Crystal, Space group, Theory, Result
Cr2FeC2, "Cmcm, no. 63", r2SCAN meta-GGA, energy above hull 149 meV/atom; cohesive energy 5.23 eV/atom; states at Fermi level 0.58 per eV per atom; unenhanced Sommerfeld coefficient 6.80 mJ/(mol K²); density 6.78 g/cm³
PdAl5, "I4/mcm, no. 140", r2SCAN meta-GGA, energy above hull 30 meV/atom; cohesive energy 3.98 eV/atom; states at Fermi level 0.20 per eV per atom; unenhanced Sommerfeld coefficient 2.82 mJ/(mol K²); density 3.98 g/cm³
CeRhIrGe2, "P4/nmm, no. 129", r2SCAN meta-GGA, energy above hull 0.0 meV/atom; cohesive energy 5.76 eV/atom; states at Fermi level 0.66 per eV per atom; unenhanced Sommerfeld coefficient 7.75 mJ/(mol K²); density 10.55 g/cm³; formation energy with spin-orbit coupling -0.902 eV/atom
Pd5Ga6, "Immm, no. 71", r2SCAN meta-GGA, energy above hull 73 meV/atom; cohesive energy 3.94 eV/atom; states at Fermi level 0.35 per eV per atom; unenhanced Sommerfeld coefficient 8.9 mJ/(mol K²); density 9.39 g/cm³